Simulation summary

Q: What does r²SCAN give for Mg6Pd2In [Immm]?
A: The per-atom electron population of the occupied Pd(4d) states is 9.7, the centroid of the occupied Pd 4d PDOS (EF = 0) is -3.41 eV, the per-atom electron population of the occupied In(5s) states is 1.6, the centroid of the occupied In 5s PDOS (EF = 0) is -5.96 eV, the per-atom electron population of the occupied In(5p) states is 3.6 and the centroid of the occupied In 5p PDOS (EF = 0) is -2.61 eV.

Task: estimate the r²SCAN result for pentlandite nonacobalt octasulfide.
Answer: DOS at the Fermi level 0.30 per eV per atom